DFT results

Formula	Symmetry	Method	Remark	Result	expt.
monoclinic Cd4HfSiO8	P2/m	MACE-MPA-0 (machine-learned potential)	without LO-TO splitting	highest-frequency Γ mode without LO–TO splitting 760 1/cm	-
hexagonal GdPdSb	P6_3mc	DFT (r2SCAN)	-	bulk modulus B0 92 GPa	-
triclinic LiCa3Ni8O16(1 0 0) slab	P1	DFT (r2SCAN)	-	surface energy per unit area 1.01 J m⁻²	-
rhombohedral AgFe(CO3)2	R-3	r2SCAN+U	-	Curie–Weiss temperature -94 K	-
tetragonal LaYCu2O2Te2	P4mm	r2SCAN+SOC	-	thermopower S (undoped, a direction, 900 K) 384 μV/K; undoped c-axis Seebeck coefficient at 900 K -724 μV/K	-
orthorhombic indium(II) telluride	Immm	DFT (r2SCAN)	-	calculated density 6.677 g/cm^3; mean nearest-neighbour distance 2.895 angstrom; lattice parameter along the a axis 4.462 angstrom; b 4.465 angstrom; c 12.10 angstrom; mean bond length between the Te site and its 3 nearest neighbours 3.075 angstrom	InTe (tetragonal, I4/mcm): density = 6.29 g/cm³
tetragonal Sr2MgIr3Sn4	P-4m2	DFT (r2SCAN)	-	Drude plasma frequency 3.94 eV; vF,rms 4.73 ×10⁵ m/s; bulk resistivity × electron mean free path 15.6 ×10⁻¹⁶ Ω m²; smallest intraband plasma frequency 2.62 eV; maximum plasma frequency 4.46 eV; product of resistivity and electron mean free path along the most favourable axis 12.2 ×10⁻¹⁶ Ω m²	-
monoclinic YSnF7	P2_1/c	hybrid DFT (HSE06)	-	computed min. direct gap 7.67 eV; computed band gap with SOC 7.67 eV; computed smallest same-k valence-to-conduction gap with SOC 7.67 eV	-